First-principles data

Formula	Symmetry	Functional	Result
Ba2YbCu4O8	Cmmm	r²SCAN	highest spin moment in any atom-centred sphere 0.87 μ_B
monoclinic rubidium yttrium plutonium telluride Rb2YPuTe4	No. 10	r²SCAN+rVV10	highest spin moment in any atom-centred sphere 4.96 μ_B
triclinic lanthanum magnesium molybdenum oxide La4MgMo2O12	No. 2	r²SCAN+U	highest spin moment in any atom-centred sphere 0.50 μ_B
monoclinic Cu2Mg(PO4)2	No. 5	r²SCAN+U	highest spin moment in any atom-centred sphere 0.76 μ_B
trigonal tin molybdenum oxide Sn2MoO6	No. 150	r²SCAN+U	highest spin moment in any atom-centred sphere 1.13 μ_B
Fe2IrPd	P4/mmm	r²SCAN	highest spin moment in any atom-centred sphere 3.29 μ_B
triclinic Co2GeO3	No. 2	r²SCAN+U	highest spin moment in any atom-centred sphere 2.51 μ_B
monoclinic Li2NiMn2TiO8	No. 12	r²SCAN+U	highest spin moment in any atom-centred sphere 2.64 μ_B
triclinic lithium vanadium oxide Li6V2O7	No. 2	r²SCAN+U	highest spin moment in any atom-centred sphere 0.75 μ_B
monoclinic yttrium manganese chromium oxide Y2MnCrO6	No. 14	r²SCAN+U	highest spin moment in any atom-centred sphere 3.33 μ_B; energy change from the most favourable altermagnetic order to the most favourable competing order -31 meV per magnetic atom
EuPd2Bi2	P4/nmm	r²SCAN+rVV10	highest spin moment in any atom-centred sphere 6.89 μ_B
MnRhIr2	I4/mmm	r²SCAN	highest spin moment in any atom-centred sphere 3.57 μ_B
stibivanite (VSb2O5)	C2/c	r²SCAN+U	highest spin moment in any atom-centred sphere 0.69 μ_B
tetragonal Ru-Pd-Pt compound RuPdPt6	No. 123	r²SCAN	highest spin moment in any atom-centred sphere 1.76 μ_B
tetragonal Hf-Mn-Ga compound HfMnGa5	No. 123	r²SCAN	highest spin moment in any atom-centred sphere 2.61 μ_B
cubic radium scandium plutonium oxide Ra2ScPuO6	No. 225	r²SCAN+U	highest spin moment in any atom-centred sphere 2.77 μ_B
tetragonal Sc-Fe-In compound Sc4FeIn3	No. 123	r²SCAN	highest spin moment in any atom-centred sphere 2.31 μ_B
Na2CuMgF6	P21/c	r²SCAN+U	highest spin moment in any atom-centred sphere 0.82 μ_B; mean spin splitting ⟨ΔE_s⟩ of the filled bands (topmost 1 eV) 0.002 eV; mean spin splitting ⟨ΔE_s⟩ of the empty bands (lowest 1 eV) 0.00 eV; energy change from the most favourable altermagnetic order to the most favourable competing order 0.0 meV per magnetic atom
rhombohedral barium silver uranium sulfide Ba3AgUS6	No. 167	r²SCAN+rVV10	highest spin moment in any atom-centred sphere 1.16 μ_B; energy change from the most favourable altermagnetic order to the most favourable competing order -0.4 meV per magnetic atom
orthorhombic uranium vanadium boride UVB4	No. 55	r²SCAN	highest spin moment in any atom-centred sphere 1.45 μ_B; energy change from the most favourable altermagnetic order to the most favourable competing order -111 meV per magnetic atom
rhombohedral V2CSb	No. 166	r²SCAN	highest spin moment in any atom-centred sphere 0.69 μ_B
hexagonal La-Fe-In compound La6FeIn2	No. 189	r²SCAN	highest spin moment in any atom-centred sphere 2.69 μ_B
monoclinic Gd3Si2S8Br	No. 15	r²SCAN	highest spin moment in any atom-centred sphere 6.99 μ_B; energy change from the most favourable altermagnetic order to the most favourable competing order -0.2 meV per magnetic atom
rhombohedral thallium silver iron chloride TlAgFe2Cl8	No. 148	r²SCAN+U+rVV10	highest spin moment in any atom-centred sphere 3.87 μ_B
orthorhombic lithium copper manganese chloride LiCuMnCl4	No. 74	r²SCAN+U	highest spin moment in any atom-centred sphere 4.47 μ_B; energy change from the most favourable altermagnetic order to the most favourable competing order -2.1 meV per magnetic atom
monoclinic SrCoP2O7	No. 14	r²SCAN+U	highest spin moment in any atom-centred sphere 2.59 μ_B; energy change from the most favourable altermagnetic order to the most favourable competing order -0.2 meV per magnetic atom
YMn3Pd12	P4/mmm	r²SCAN	highest spin moment in any atom-centred sphere 4.21 μ_B
orthorhombic aluminum chromium sulfide Al2CrS4	No. 74	r²SCAN	highest spin moment in any atom-centred sphere 3.30 μ_B; mean spin splitting ⟨ΔE_s⟩ of the filled bands (topmost 1 eV) 0.032 eV; mean spin splitting ⟨ΔE_s⟩ of the empty bands (lowest 1 eV) 0.036 eV; maximum spin polarisation of the current 11 %; energy change from the most favourable altermagnetic order to the most favourable competing order 21 meV per magnetic atom
monoclinic C2H6FeO6	No. 14	r²SCAN+U+rVV10	highest spin moment in any atom-centred sphere 3.49 μ_B; mean spin splitting ⟨ΔE_s⟩ of the filled bands (topmost 1 eV) 0.001 eV; mean spin splitting ⟨ΔE_s⟩ of the empty bands (lowest 1 eV) 0.021 eV; energy change from the most favourable altermagnetic order to the most favourable competing order 0.1 meV per magnetic atom
monoclinic barium magnesium tungsten fluoride BaMgWF7	No. 14	r²SCAN+U	highest spin moment in any atom-centred sphere 1.47 μ_B; energy change from the most favourable altermagnetic order to the most favourable competing order -0.5 meV per magnetic atom
orthorhombic titanium telluride TiTe	No. 62	r²SCAN	highest spin moment in any atom-centred sphere 1.07 μ_B; energy change from the most favourable altermagnetic order to the most favourable competing order -78 meV per magnetic atom
V6Rh5Pt	Immm	r²SCAN	highest spin moment in any atom-centred sphere 1.14 μ_B; energy change from the most favourable altermagnetic order to the most favourable competing order -13 meV per magnetic atom